First-principles data

| Crystal | Symmetry | Theory | Result |
|---|---|---|---|
| BaZn2Ge2 | I4/mmm | DFT (PBEsol) | unit-cell volume 209.2 Å³; number of atoms in the cell 10; volume per atom 20.92 Å³ |
| rock-salt TiN | Fm3̄m | SCAN | unit-cell volume (Z = 4) 75.93 Å³; volume per atom 9.492 Å³ |
| monoclinic Pt₄CuAl | Cm | r2SCAN meta-GGA | unit-cell volume (72 atoms) 1034 Å³ |
| rhombohedral Cd₃SiO₅ | R3m | r2SCAN meta-GGA | unit-cell volume (hexagonal axes) 1052 Å³; number of formula units Z 9; volume per atom 12.99 Å³ |
| tetragonal TaRu₃Al₂ | P4/mmm | DFT-LDA | unit-cell volume 82.77 Å³; number of atoms in the cell 6 |
| orthorhombic MoNbS₄ | Cmmm | DFT (PBE) | unit-cell volume 235.9 Å³; number of atoms in the cell 12; volume per atom 19.66 Å³ |
| cubic NiCu₂Al | F4̄3m | EAM (force field) | unit-cell volume (16 atoms) 208.0 Å³ |
| rhombohedral NiFe | R3̄m | MACE-MPA-0 (machine-learned potential) | unit-cell volume (hexagonal axes) 68.58 Å³; number of atoms in the cell 6; volume per atom 11.43 Å³ |
| orthorhombic BaIn | Cmcm | r2SCAN meta-GGA | unit-cell volume 582.7 Å³; number of formula units Z 8 |
| monoclinic Zr₃Ni₂Si₃Ge | Cm | PET-OMat-S (machine-learned potential) | unit-cell volume (18 atoms) 283.7 Å³ |
| A15 V₃Ga | - | r2SCAN+D3 | unit-cell volume (Z = 2) 109.0 Å³ |
| rhombohedral Sr₂Sc | R3̄m | AM05 | unit-cell volume (hexagonal axes, Z = 3) 355.8 Å³ |